DFT results

With MACE-MPA-0 (machine-learned potential), we obtain for NiNb3 (Pm-3m, #221) a conventional cell volume of 65.47 Å³ and a number of atoms in the cell of 4.
Calculations on InSbTe3 (P21/m, #11) with r2SCAN+rVV10 yield a conventional cell volume (10 atoms) of 321.6 Å³ and a volume per atom of 32.16 Å³.
Calculations on In4PAs3 (Pmm2, #25) with GFN1-xTB (tight binding) yield a cell volume of 221.4 Å³ and a number of formula units Z of 1.
Calculations on Cu2GeSeTe2 (Cmc21) with GGA-PBEsol yield a cell volume (24 atoms) of 587.2 Å³.
With HSE06 hybrid DFT, we obtain for Al5PAsSb3 (Imm2, #44) a conventional cell volume of 521.1 Å³ and a number of formula units Z of 2.
Calculations on BeHg3S2Se2 (R3m) with GGA-PBEsol yield a unit cell volume (hexagonal axes, 24 atoms) of 580.0 Å³.
With MEAM (force field), we obtain for Fe7Mn (I4/mmm, #139) a unit cell volume of 188.5 Å³ and a number of formula units Z of 2.
With vdW-DF-C09, we obtain for zinc-blende SiSn a unit-cell volume of 221.1 Å³ and a number of formula units Z of 4.
Calculations on SrO (P4/nmm, #129) with r2SCAN+rVV10 yield a volume of the conventional unit cell (4 atoms) of 64.52 Å³.
Calculations on RhTe2 (Pnnm, #58) with r2SCAN+rVV10 yield a cell volume V (Z = 2) of 143.0 Å³.
With r2SCAN+rVV10, we obtain for SnSe5 (C2/m, #12) a unit cell volume of 304.0 Å³ and a number of atoms in the cell of 12.
Calculations on LuZrCdTl5 (P4/mmm) with r2SCAN meta-GGA yield a unit-cell volume (Z = 1) of 194.8 Å³.
Calculations on AuTlTe (Cmcm, #63) with r2SCAN+rVV10 yield a unit cell volume of 388.7 Å³ and a number of atoms in the cell of 12.
With MS1, we obtain for KCuH2 (C2/m) a unit cell volume of 255.3 Å³ and a number of formula units Z of 4.
With r2SCAN meta-GGA, we obtain for HgCd4S3Se2 (R3m, #160) a volume of the conventional unit cell (hexagonal axes, 30 atoms) of 808.1 Å³.
Calculations on SnGeSi4N8 (Pm, #6) with GGA-PBE yield a unit cell volume of 166.9 Å³, a number of formula units Z of 1 and a volume per atom of 11.92 Å³.